| compound | method | remark | result |
|---|---|---|---|
| cubic GaP (110) grown on monoclinic Al$_{2}$O$_{3}$ (100) | r2SCAN+rVV10 | - | work of separation 0.328 J/m²; shortest distance across 2.94 Å; interface dipole -0.358 eV |
| cubic TaIr$_{3}$ (111) grown on orthorhombic SiS$_{2}$ (100) | r2SCAN+rVV10 | this method failed a lab check: work of separation | work of separation 1.84 J/m² |
| cubic YPt$_{3}$ (100) grown on rhombohedral InSe (0001) | r2SCAN+rVV10 | this method failed a lab check: work of separation | work of separation 1.16 J/m² |
| MgO (001)–CoAl (110) interface | r2SCAN+rVV10 | this method failed a lab check: a work of adhesion's change between two substrates | work of separation 0.71 J/m²; work of adhesion (at most twice the metal's surface energy) 0.71 J/m²; contact angle 137 degrees |
| cubic Li (100) grown on hexagonal YbSi$_{2}$ (11$\bar{2}$0), coincidence cell 4 | r2SCAN+rVV10 | - | work of separation 1.41 J/m²; shortest distance across 2.52 Å |
| cubic InP (111)B grown on trigonal Se (10$\bar{1}$0) | r2SCAN+rVV10 | - | work of separation 0.810 J/m²; shortest distance across 2.25 Å; interface dipole -1.05 eV |
| F-43m ZnSe(110) on R-3m Ba3V2O8(01-12) | r2SCAN+rVV10 | - | work of separation 0.853 J/m²; shortest distance across 2.02 Å; interface dipole 1.97 eV |
| cubic YMg (110) grown on cubic Cu (110), coincidence cell 4 | r2SCAN+rVV10 | - | work of separation 2.79 J/m²; shortest distance across 2.50 Å; contact potential -0.750 eV |
| layered boron nitride-type BN (0001)–Cd (0001) interface | r2SCAN+rVV10 | this method failed its lab check | work of separation 0.37 J/m²; work of adhesion (at most twice the metal's surface energy) 0.37 J/m²; contact angle 101 degrees |
| tetragonal AgAuF$_{4}$ (110) grown on tetragonal CuInS$_{2}$ (110) | r2SCAN+rVV10 | - | work of separation 0.847 J/m²; shortest distance across 2.17 Å; interface dipole 0.142 eV |
| cubic CaF$_{2}$ (110) grown on tetragonal ZnSiAs$_{2}$ (110) | r2SCAN+rVV10 | - | work of separation 0.859 J/m²; shortest distance across 1.70 Å; interface dipole -2.28 eV |
| tetragonal K$_{2}$PdCl$_{4}$ (001) grown on orthorhombic CaSc$_{2}$O$_{4}$ (001) | r2SCAN+rVV10 | - | work of separation 0.69 J/m²; shortest distance across 2.60 Å; interface dipole -2.73 eV |
| TiO$_{2}$ (100) (P4$_{2}$/mnm) grown on orthorhombic PbCl$_{2}$ (001), coincidence cell 3 | r2SCAN+rVV10 | - | work of separation 0.343 J/m²; shortest distance across 2.65 Å; interface dipole 0.600 eV |
| Ccce AuSn4(110) on P63mc CdSe(10-10) | r2SCAN+rVV10 | this method failed a lab check: work of separation | work of separation 0.58 J/m² |
| hexagonal Ti (10$\bar{1}$1) grown on cubic Nb$_{3}$Te (110) | r2SCAN+rVV10 | - | work of separation 4.58 J/m²; shortest distance across 2.50 Å; contact potential 0.346 eV |
| Cmcm CaPtO3(110) on Fm-3m GeTe(110) | r2SCAN+rVV10 | - | work of separation 1.78 J/m²; shortest distance across 1.81 Å; interface dipole 0.555 eV |
| P63/mmc AlTi4N3(0001) on R-3m MgAl2Se4(0001) | r2SCAN+rVV10 | this method failed a lab check: work of separation | work of separation 1.51 J/m² |
| monoclinic Ir$_{4}$Si$_{5}$ (001) grown on hexagonal WC (10$\bar{1}$0), coincidence cell 2 | r2SCAN+rVV10 | - | work of separation 3.64 J/m²; shortest distance across 1.84 Å; contact potential -0.427 eV |
| Pt$_{2}$Si (100)–Na (110) interface | r2SCAN+rVV10 | - | work of separation 1.92 J/m²; work of adhesion (at most twice the metal's surface energy) 0.53 J/m²; contact angle 0 degrees; spacing 2.04 Å |
| rhombohedral NiS (11$\bar{2}$0) grown on tetragonal SnO (001) | r2SCAN+rVV10 | this method failed a lab check: work of separation | work of separation 0.40 J/m² |
| Cmc21 Si2N2O(110) on P4/mmm Ca3BN3(110) | r2SCAN+rVV10 | - | work of separation 2.04 J/m²; shortest distance across 1.72 Å; interface dipole 2.28 eV |
| tetragonal MgGeAs$_{2}$ (101) grown on monoclinic Ta$_{2}$O$_{5}$ (110) | r2SCAN+rVV10 | - | work of separation 1.32 J/m²; shortest distance across 1.94 Å; interface dipole 0.858 eV |
| cubic Ag (111) grown on W (111) (Im$\bar{3}$m) | r2SCAN+rVV10 | - | work of separation 2.80 J/m²; shortest distance across 2.66 Å; contact potential 0.193 eV |
| orthorhombic Cu$_{2}$MgSiSe$_{4}$ (010) grown on cubic PbSe (111) | r2SCAN+rVV10 | - | work of separation 0.235 J/m²; shortest distance across 3.18 Å; interface dipole 0.140 eV |